Simulation summary

* Y3IrAl3SnGe (P3), neutral C interstitial (C_i), 27-atom cell, from the pure elements: vdW-DF3-opt2 (remark: doubtful: it includes the strain energy of another functional's geometry) E_form 1.3 eV
* ordered Mg0.5Zn0.5Se (Cm), neutral Mg monovacancy (V_Mg) (site 2 of 4), 32-atom cell, from the pure elements: HSE06 (remark: doubtful: it includes the strain energy of another functional's geometry) E_form 5.6 eV
* Mg3In2SnO8 (Cm), neutral O vacancy (site 2 of 8), 28-atom cell, from the pure elements: LDA (remark: doubtful: it includes the strain energy of another functional's geometry) E_form 4.7 eV
* ordered Hg0.8Zn0.2Se0.4Te0.6 (Imm2), neutral Te monovacancy (V_Te) (site 1 of 3), 30-atom cell, from the pure elements: MS0 (remark: doubtful: it includes the strain energy of another functional's geometry) E_form 2.0 eV